DFT results

Within DFT (r2SCAN), Mg$_{3}$ZnS$_{4}$ (space group P-43m) is found to have a heat capacity at 50 K and constant volume of 36.0 J/(mol K), a heat capacity at 100 K and constant volume of 88.8 J/(mol K), a heat capacity at 200 K and constant volume of 152.8 J/(mol K), a heat capacity at 298 K and constant volume of 176.0 J/(mol K), a heat capacity at 600 K and constant volume of 192.8 J/(mol K) and a heat capacity at 1000 K and constant volume of 196.8 J/(mol K). Within DFT (r2SCAN), MoAl$_{4}$ (space group Cm) is found to have a heat capacity at 50 K and constant volume of 13.5 J/(mol K), a heat capacity at 100 K and constant volume of 51.0 J/(mol K), a heat capacity at 200 K and constant volume of 94.5 J/(mol K), a heat capacity at 298 K and constant volume of 109.5 J/(mol K), a heat capacity at 600 K and constant volume of 120.5 J/(mol K) and a heat capacity at 1000 K and constant volume of 123.0 J/(mol K).